First-principles data

We ran HISS on ordered NaCl0.8Br0.2 (space group C2/m) and found that its theoretical energy band gap is 6.39 eV.

We ran r2SCAN on Ga4Al2Bi (space group C2/m) and found that its elastic modulus c11 is 82.7 GPa, its elastic modulus c12 is 43.7 GPa, its elastic modulus c13 is 59.5 GPa, its elastic modulus c22 is 83.2 GPa, its elastic modulus c23 is 44.2 GPa and its elastic modulus c33 is 83.7 GPa.